formula, space group, theory, result
Cd2K3Cl7, "I4/mmm, No. 139", r²SCAN+rVV10, electron DOS mass mde 0.56 m_0; effective density of states in the conduction band at room temperature 1.1e+19 cm⁻³; energy difference between the first and second conduction bands 1.19 eV; effective mass of a hole (m*h) 2.1 m_0; mdh* 11 m_0; NV (300 K) 9.1e+20 cm⁻³
IrSr2O5, "Pnma, No. 62", r2SCAN, electron DOS mass mde 4.2 m_0; effective density of states in the conduction band at room temperature 2.2e+20 cm⁻³; energy of the next same-spin conduction band above the lowest conduction band 0.01 eV; effective mass of a hole (m*h) 3.2 m_0; mdh* 6.1 m_0; NV (300 K) 3.8e+20 cm⁻³
CsTiI3, C2/c, r²SCAN+U+rVV10, electron DOS mass mde 4.7 m_0; effective density of states in the conduction band at room temperature 2.6e+20 cm⁻³; energy of the next same-spin conduction band above the lowest conduction band 0.00 eV; effective mass of a hole (m*h) 5.1 m_0; mdh* 7.7 m_0; NV (300 K) 5.3e+20 cm⁻³
KRhS2O8, "C2/m, No. 12", r2SCAN, electron DOS mass mde 7.8 m_0; effective density of states in the conduction band at room temperature 5.4e+20 cm⁻³; energy difference between the first and second conduction bands 0.40 eV; effective mass of a hole (m*h) 3.7 m_0; mdh* 11 m_0; NV (300 K) 9.4e+20 cm⁻³
NaLi2Rh3O6, C2/m, r2SCAN, electron DOS mass mde 3.2 m_0; effective density of states in the conduction band at room temperature 1.4e+20 cm⁻³; energy difference between the first and second conduction bands 0.15 eV; effective mass of a hole (m*h) 6.2 m_0; mdh* 13 m_0; NV (300 K) 1.1e+21 cm⁻³
Na2PtH2F8, C2/m, r2SCAN, electron DOS mass mde 6.7 m_0; effective density of states in the conduction band at room temperature 4.4e+20 cm⁻³; energy difference between the first and second conduction bands 0.21 eV; mdh* 36 m_0; NV (300 K) 5.4e+21 cm⁻³; energy separation ΔE to the next valence band 0.06 eV
MnLa2O2Se2, "Cmc2_1, No. 36", r2SCAN, electron DOS mass mde 1.1 m_0; effective density of states in the conduction band at room temperature 2.9e+19 cm⁻³; energy of the next same-spin conduction band above the lowest conduction band 0.36 eV; effective mass of a hole (m*h) 3.5 m_0; mdh* 4.8 m_0; NV (300 K) 2.7e+20 cm⁻³
PbTlIrH6, "P3m1, No. 156", r2SCAN, electron DOS mass mde 3.2 m_0; effective density of states in the conduction band at room temperature 1.5e+20 cm⁻³; energy difference between the first and second conduction bands 0.83 eV; effective mass of a hole (m*h) 2.2 m_0; mdh* 11 m_0; NV (300 K) 8.5e+20 cm⁻³
ZrAgF5, "Immm, No. 71", r2SCAN, electron DOS mass mde 0.69 m_0; effective density of states in the conduction band at room temperature 1.4e+19 cm⁻³; energy difference between the first and second conduction bands 0.22 eV; effective mass of a hole (m*h) 3.1 m_0; mdh* 7.8 m_0; NV (300 K) 5.5e+20 cm⁻³
Ba4Te3Se, "Cmmm, No. 65", r²SCAN+rVV10, electron DOS mass mde 0.85 m_0; effective density of states in the conduction band at room temperature 2e+19 cm⁻³; energy difference between the first and second conduction bands 0.00 eV; effective mass of a hole (m*h) 0.75 m_0; mdh* 1.1 m_0; NV (300 K) 2.9e+19 cm⁻³
VNb3Mn2O12, "Pc, No. 7", r²SCAN+U, electron DOS mass mde 11 m_0; effective density of states in the conduction band at room temperature 8.8e+20 cm⁻³; energy of the next same-spin conduction band above the lowest conduction band 0.00 eV; spin splitting between the conduction band edges 0.31 eV; effective mass of a hole (m*h) 8.6 m_0; mdh* 7.4 m_0
TaCrSr2O6, "I4/m, No. 87", r²SCAN+U, electron DOS mass mde 1.8 m_0; effective density of states in the conduction band at room temperature 6.1e+19 cm⁻³; energy of the next same-spin conduction band above the lowest conduction band 0.20 eV; effective mass of a hole (m*h) 3.2 m_0; mdh* 4.9 m_0; NV (300 K) 2.7e+20 cm⁻³
AgP2O6, "Cmcm, No. 63", r2SCAN, electron DOS mass mde 14 m_0; effective density of states in the conduction band at room temperature 1.3e+21 cm⁻³; energy of the next same-spin conduction band above the lowest conduction band 0.00 eV; effective mass of a hole (m*h) 2.0 m_0; mdh* 13 m_0; NV (300 K) 1.1e+21 cm⁻³
Sr2ScNpO6, P21/c, r2SCAN, electron DOS mass mde 9.7 m_0; effective density of states in the conduction band at room temperature 7.5e+20 cm⁻³; energy of the next same-spin conduction band above the lowest conduction band 0.00 eV; effective mass of a hole (m*h) 8.2 m_0; mdh* 7.0 m_0; NV (300 K) 4.6e+20 cm⁻³
PdSbO4, P2/c, r2SCAN, electron DOS mass mde 6.9 m_0; effective density of states in the conduction band at room temperature 4.6e+20 cm⁻³; energy of the next same-spin conduction band above the lowest conduction band 0.23 eV; effective mass of a hole (m*h) 2.1 m_0; mdh* 3.7 m_0; NV (300 K) 1.8e+20 cm⁻³
cerussite (PbCO3), -, r2SCAN, electron DOS mass mde 0.65 m_0; effective density of states in the conduction band at room temperature 1.3e+19 cm⁻³; energy difference between the first and second conduction bands 0.74 eV; effective mass of a hole (m*h) 1.9 m_0; mdh* 3.5 m_0; NV (300 K) 1.6e+20 cm⁻³
C2H6SeSCl2, "P2_1, No. 4", r²SCAN+rVV10, electron DOS mass mde 11 m_0; effective density of states in the conduction band at room temperature 9.7e+20 cm⁻³; energy difference between the first and second conduction bands 0.00 eV; effective mass of a hole (m*h) 6.6 m_0; mdh* 9.3 m_0; NV (300 K) 7.2e+20 cm⁻³
Sr(NO2)2·H2O, "P2_1, No. 4", r2SCAN, electron DOS mass mde 12 m_0; effective density of states in the conduction band at room temperature 9.9e+20 cm⁻³; energy difference between the first and second conduction bands 0.00 eV; mdh* 21 m_0; NV (300 K) 2.3e+21 cm⁻³; energy separation ΔE to the next valence band 0.00 eV
AgLaCaF6, "P3, No. 143", r2SCAN, electron DOS mass mde 0.73 m_0; effective density of states in the conduction band at room temperature 1.6e+19 cm⁻³; energy difference between the first and second conduction bands 1.35 eV; effective mass of a hole (m*h) 23 m_0; mdh* 23 m_0; NV (300 K) 2.8e+21 cm⁻³
C9H8INO2S, "P-1, No. 2", r²SCAN+rVV10, electron DOS mass mde 5.0 m_0; effective density of states in the conduction band at room temperature 2.8e+20 cm⁻³; energy difference between the first and second conduction bands 0.02 eV; effective mass of a hole (m*h) 15 m_0; mdh* 8.0 m_0; NV (300 K) 5.7e+20 cm⁻³
C12H19Cl2N3OPd, "P-1, No. 2", r²SCAN+rVV10, electron DOS mass mde 3.3 m_0; effective density of states in the conduction band at room temperature 1.5e+20 cm⁻³; energy difference between the first and second conduction bands 0.07 eV; effective mass of a hole (m*h) 47 m_0; mdh* 18 m_0; NV (300 K) 1.9e+21 cm⁻³
RbSiH5, "Ima2, No. 46", r2SCAN, electron DOS mass mde 0.49 m_0; effective density of states in the conduction band at room temperature 8.5e+18 cm⁻³; energy difference between the first and second conduction bands 1.91 eV; effective mass of a hole (m*h) 1.3 m_0; mdh* 2.1 m_0; NV (300 K) 7.4e+19 cm⁻³
Ag3SO4Cl, "P-43m, No. 215", r2SCAN, electron DOS mass mde 0.39 m_0; effective density of states in the conduction band at room temperature 6.2e+18 cm⁻³; energy difference between the first and second conduction bands 3.09 eV; effective mass of a hole (m*h) 1.2 m_0; mdh* 4.7 m_0; NV (300 K) 2.6e+20 cm⁻³
Cs3GeAsSe5, "P2_1/c, No. 14", r²SCAN+rVV10, electron DOS mass mde 2.0 m_0; effective density of states in the conduction band at room temperature 7e+19 cm⁻³; energy difference between the first and second conduction bands 0.00 eV; effective mass of a hole (m*h) 9.7 m_0; mdh* 8.9 m_0; NV (300 K) 6.7e+20 cm⁻³
inverse spinel SnZn2O4, "Imma, No. 74", r2SCAN, electron DOS mass mde 0.25 m_0; effective density of states in the conduction band at room temperature 3.1e+18 cm⁻³; energy difference between the first and second conduction bands 3.32 eV; effective mass of a hole (m*h) 2.3 m_0; mdh* 6.2 m_0; NV (300 K) 3.9e+20 cm⁻³
TiSc2K3Te6, "C2/m, No. 12", r²SCAN+rVV10, electron DOS mass mde 2.8 m_0; effective density of states in the conduction band at room temperature 1.2e+20 cm⁻³; energy of the next same-spin conduction band above the lowest conduction band 0.01 eV; effective mass of a hole (m*h) 6.3 m_0; mdh* 5.5 m_0; NV (300 K) 3.2e+20 cm⁻³
C15H15ClCuN3, "Cmc2_1, No. 36", r²SCAN+rVV10, electron DOS mass mde 7.7 m_0; effective density of states in the conduction band at room temperature 5.3e+20 cm⁻³; energy difference between the first and second conduction bands 0.00 eV; mdh* 22 m_0; NV (300 K) 2.5e+21 cm⁻³; energy separation ΔE to the next valence band 0.00 eV
InBiBa2Te5, "Cmc2_1, No. 36", r²SCAN+rVV10, electron DOS mass mde 0.23 m_0; effective density of states in the conduction band at room temperature 2.8e+18 cm⁻³; energy difference between the first and second conduction bands 0.45 eV; effective mass of a hole (m*h) 0.65 m_0; mdh* 2.1 m_0; NV (300 K) 7.7e+19 cm⁻³
AlLuO3, "Imma, No. 74", r2SCAN, electron DOS mass mde 0.72 m_0; effective density of states in the conduction band at room temperature 1.5e+19 cm⁻³; energy difference between the first and second conduction bands 1.30 eV; effective mass of a hole (m*h) 1.9 m_0; mdh* 3.4 m_0; NV (300 K) 1.6e+20 cm⁻³
KSeO3F, "P-3m1, No. 164", r2SCAN, electron DOS mass mde 0.79 m_0; effective density of states in the conduction band at room temperature 1.7e+19 cm⁻³; energy difference between the first and second conduction bands 0.74 eV; effective mass of a hole (m*h) 5.1 m_0; mdh* 8.0 m_0; NV (300 K) 5.6e+20 cm⁻³
C30H22N6, "P-1, No. 2", r²SCAN+rVV10, electron DOS mass mde 13 m_0; effective density of states in the conduction band at room temperature 1.1e+21 cm⁻³; energy difference between the first and second conduction bands 0.06 eV; effective mass of a hole (m*h) 24 m_0; mdh* 13 m_0; NV (300 K) 1.2e+21 cm⁻³
ZnN4H8Cl2, C2/m, r²SCAN+rVV10, electron DOS mass mde 1.1 m_0; effective density of states in the conduction band at room temperature 3e+19 cm⁻³; energy difference between the first and second conduction bands 1.64 eV; effective mass of a hole (m*h) 2.3 m_0; mdh* 2.7 m_0; NV (300 K) 1.1e+20 cm⁻³